First-principles data

compound, symmetry, method, result
Sc4SeS4, #8, r²SCAN+rVV10, formation energy -2.17 eV/atom
FeV2Se4, #8, r²SCAN, bulk modulus 68 GPa
Sn2TeSe, #187, GGA-PBEsol, formation energy -0.29 eV/atom
TlVSbCl6, #149, HSE, computed least direct gap 3.06 eV; computed band gap with spin-orbit coupling 2.74 eV